Simulation summary

trigonal RbTl3Cr2Cl9 in P-3m1 by r2SCAN+U+rVV10 -> V_zz(Rb) -5.42 ×10²¹ V/m², η_Q(Rb) 0.11, magnitude of e²qQ/h at the Rb site 17.5 MHz, highest zero-field quadrupole resonance frequency of the Rb nuclei 8.76 MHz, V_zz(Cr) -5.52 ×10²¹ V/m², η_Q(Cr) 0.03
orthorhombic strontium hydride fluoride (SrHF) in Pnma by DFT (r2SCAN) -> E_above_hull 15 meV per atom, cohesive energy of the solid 4.11 eV per atom, ρ_calc 3.64 g/cc
Y2CrFe in R3m by DFT (r2SCAN) -> average atomic basin volume of yttrium from Bader analysis 25.2 Å^3, average atomic basin volume of chromium from Bader analysis 22.1 Å^3, average atomic basin volume of iron from Bader analysis 24.7 Å^3
KIBr in Cm by hybrid DFT (HSE06) (remark: doubtful: it includes the strain energy of another functional's geometry) -> enthalpy of formation -1.21 eV per atom
tetragonal Y2NiCu4Ga3 in P-4m2 by DFT (r2SCAN) -> Fermi-level density of states 0.60 per eV per atom
monoclinic In2VF6 in P21/c by DFT (r2SCAN) -> E_above_hull 93 meV per atom, cohesive energy of the solid 4.25 eV per atom, ρ_calc 4.29 g/cc
monoclinic IrGa in C2/m by DFT (r2SCAN) -> Ir 5d partial density of states at the Fermi level per eV per Ir atom 1.02, Ga 4s partial density of states at the Fermi level per eV per Ga atom 0.051, Ga 4p partial density of states at the Fermi level per eV per Ga atom 0.21
Ba2CaWN4 in Fddd, at 300 K by DFT (r2SCAN) -> phonon thermal conductivity in the a direction inside one 100 nm grain 0.87 W/m-K, intragrain lattice thermal conductivity along b for a grain size of 100 nm 0.76 W/m-K, lattice thermal conductivity along the c axis within a single 100 nm grain 0.69 W/m-K
tetragonal La4Te7 in P-42m by r2SCAN+rVV10 -> real part of the dielectric constant at a wavelength of 633 nm 8.5, imaginary part of the dielectric function at 633 nm 2.7
rhombohedral ScInF6 in R-3 by DFT (r2SCAN) -> B_0 13 GPa
LiInSnO4 in Imma by DFT (r2SCAN) -> effective mass of holes in the b direction 1.0 m0, effective mass of holes in the c direction 21 m0
SrP2 in P21/c, electrons by r2SCAN + spin-orbit coupling (remark: The undoped crystal's own electrons and holes change the coefficient by 10 μV/K or more up to 10¹⁸ per cm³ at 900 K, and the second set's often at heavier doping and lower temperature too. Those values hang on the gap, and on giving electrons and holes the same relaxation time. r2SCAN usually makes a gap too narrow. HSE06 gives these bands a gap of 1.44 eV) -> largest ratio of power factor to scattering time at 300 K with a thermopower of at least 100 μV/K in magnitude 3.7 ×10¹⁰ W/(m K² s), largest ratio of power factor to scattering time at 600 K with a thermopower of at least 100 μV/K in magnitude 17 ×10¹⁰ W/(m K² s)
amorphous In78Ga13Hf9 oxide by r2SCAN+rVV10 (remark: a learned potential made the glass) -> vibrational specific heat (harmonic, T = 100 K) 0.161 kJ/(kg K), vibrational specific heat (harmonic, T = 150 K) 0.234 kJ/(kg K), vibrational specific heat (harmonic, T = 200 K) 0.290 kJ/(kg K), vibrational specific heat (harmonic, T = 250 K) 0.330 kJ/(kg K), vibrational specific heat (harmonic, T = 300 K) 0.359 kJ/(kg K), vibrational specific heat (harmonic, T = 400 K) 0.394 kJ/(kg K)
Hg3CdTe4 in Pmn21, holes by r2SCAN + spin-orbit coupling (remark: The undoped crystal's own electrons and holes change the coefficient by 10 μV/K or more up to 10¹⁹ per cm³ at 300 K, up to 10¹⁹ at 600 K and up to 10²⁰ at 900 K, and the second set's often at heavier doping and lower temperature too. Those values, of which some even have their sign reversed, hang on the gap, and on giving electrons and holes the same relaxation time. r2SCAN can close a real gap) -> Seebeck coefficient at 600 K and a carrier concentration of 1e+18 cm⁻³ -66 μV/K, Seebeck coefficient at 600 K and a carrier concentration of 1e+19 cm⁻³ 41 μV/K, Seebeck coefficient at 600 K and a carrier concentration of 1e+20 cm⁻³ 157 μV/K, Seebeck coefficient at 600 K and a carrier concentration of 1e+21 cm⁻³ 47 μV/K
BaGeTeO6 in P-6c2, K on Ba's site by r2SCAN with HSE06 band edges -> unpaired electron count at charge +1 0.00, unpaired electron count at charge 0 1, unpaired electron count at charge -1 0.00
orthorhombic SrCaCuO3 in Imm2 by hybrid DFT (HSE06) -> calculated direct band gap 3.53 eV
cubic perovskite rubidium trifluorozincate in Pm-3m by DFT (r2SCAN) -> calculated band-gap energy 4.66 eV
monoclinic C18H18O6Zn in C2 by r2SCAN+rVV10 -> ratio of bulk to shear moduli (K/G) 2.23, longitudinal speed of sound 3.82 km s⁻¹, transverse speed of sound 2.02 km s⁻¹, average sound speed v_avg 2.26 km s⁻¹, θ_Debye 322 K, amorphous limit of the lattice thermal conductivity 1.0 W/m-K
LaGaAl in C2/m by hybrid DFT (HSE06) -> enthalpy of formation -0.66 eV per atom
PbZr3O8 in I-42m by DFT (r2SCAN) -> electron DOS effective mass 0.96 m0, effective density of states in the conduction band at 300 K 2.4e+19 cm^-3, spacing of the two lowest CBs 2.34 eV, effective mass of a hole (m*_h) 4.0 m0, effective hole mass for density of states calculations 5.3 m0, effective density of states in the valence band at 300 K 3.1e+20 cm^-3
KPuP2S7 in P21/c by DFT (r2SCAN) -> enthalpy of formation -1.01 eV per atom
monoclinic (NH4)2MoCl6 in C2/m by r2SCAN+U+rVV10 -> 2p-projected electron count per N site in the occupied bands 4.2, barycentre of the filled part of the N 2p band referenced to the valence band edge E_v -7.88 eV, 1s-projected electron count per H site in the occupied bands 0.4, barycentre of the filled part of the H 1s band referenced to the valence band edge E_v -7.88 eV, 4d-projected electron count per Mo site in the occupied bands 4.1, barycentre of the filled part of the Mo 4d band referenced to the valence band edge E_v -2.99 eV
triclinic In2P2S2Te5Se in P1, +1% [010] uniaxial strain, lateral dimensions fixed by DFT (PBEsol) (remark: without LO-TO splitting) -> highest-frequency Γ mode without LO–TO splitting 505 cm-1
hexagonal Hf3Ti3CoTe2 in P-62m by DFT (r2SCAN) -> average atomic basin volume of hafnium from Bader analysis 17.0 Å^3, average atomic basin volume of titanium from Bader analysis 13.7 Å^3, average atomic basin volume of cobalt from Bader analysis 20.4 Å^3, average atomic basin volume of tellurium from Bader analysis 29.1 Å^3